{"formula": "MAX-phase GaNb₂C", "case": "neutral C vacancy defect, C-rich", "xc": "DFT-r2SCAN", "formation energy E_f [eV]": 2.35}
{"formula": "V5W3O20", "sg": "P1", "case": "neutral W vacancy, site 1a at 0.99 0.5 0.5, W-rich", "xc": "r²SCAN+U", "formation energy E_f [eV]": 8.58}
{"formula": "Sn₃Ga₃Au₄", "sg": "P3m1", "case": "neutral Sn vacancy defect (site 3 of 3), 40-atom cell, from the pure elements", "xc": "DFT-HSE06", "remark": "doubtful: it includes the strain energy of another functional's geometry", "formation energy E_f [eV]": 0.73}
{"formula": "Pt₇Sc", "sg": "Fm-3m", "case": "neutral Pt vacancy defect (next to 10 Pt and 2 Sc), 32-atom cell, Pt-rich", "xc": "DFT-r2SCAN", "formation energy E_f [eV]": 1.21}
{"formula": "AlMnScS₄", "sg": "Imma", "case": "neutral Sc vacancy defect, 28-atom cell, from the pure elements", "xc": "DFT (LDA)", "remark": "doubtful: it includes the strain energy of another functional's geometry", "formation energy E_f [eV]": 6.12}
{"formula": "K2CuVTe4", "sg": "Fddd", "case": "neutral Cu vacancy, Cu-rich", "xc": "r²SCAN+rVV10", "formation energy E_f [eV]": 0.80}
{"formula": "SnGe", "sg": "P-6m2", "case": "neutral antisite Sn on the Ge sublattice (site 1 of 3), 36-atom cell, Ge-rich", "xc": "SevenNet-l3i5 (machine-learned potential)", "formation energy E_f [eV]": 0.06}
{"formula": "InZn₃ScO₆", "sg": "R3m", "case": "neutral Zn vacancy defect (site 3 of 3), 33-atom cell, from the pure elements", "xc": "DFT-PBEsol", "remark": "doubtful: the cell, or its vacuum, may be too small for this result", "formation energy E_f [eV]": 4.93}
{"formula": "ZrSc3N4", "sg": "Pm-3m", "case": "neutral Zr vacancy, 32-atom cell, from the pure elements", "xc": "SevenNet-l3i5 (machine-learned potential)", "formation energy E_f [eV]": 4.72}
{"formula": "ErSi", "sg": "Cmcm", "case": "neutral Er vacancy defect, Er-rich", "xc": "DFT-r2SCAN", "formation energy E_f [eV]": 3.46}
{"formula": "InCuCoSc", "sg": "F-43m", "case": "neutral Cu vacancy defect, 32-atom cell, from the pure elements", "xc": "DFT-r2SCAN", "formation energy E_f [eV]": 0.75}
{"formula": "Sc₂O₅Se", "sg": "P2₁/c", "case": "neutral Se vacancy defect, Se-rich", "xc": "DFT-r2SCAN", "formation energy E_f [eV]": 5.43}
{"formula": "Ti2Ga", "sg": "P63/mmc", "case": "neutral Ti vacancy, site 2a at 0 0 0, Ti-rich", "xc": "DFT-r2SCAN", "formation energy E_f [eV]": 1.71}
{"formula": "HgAg₄Ge₂S₇", "sg": "Cc", "case": "neutral S vacancy defect, S-rich", "xc": "DFT-r2SCAN", "formation energy E_f [eV]": 1.27}
{"formula": "MgCa₅", "sg": "P4/mmm", "case": "neutral Ca vacancy defect (site 3 of 3), 24-atom cell, Ca-rich", "xc": "DFT-PBEsol", "formation energy E_f [eV]": 1.19}
{"formula": "CuScY", "sg": "P4/nmm", "case": "neutral antisite Cu on the Sc sublattice, 24-atom cell, from the pure elements", "xc": "PET-MAD-S 1.6 (machine-learned potential)", "formation energy E_f [eV]": 0.96}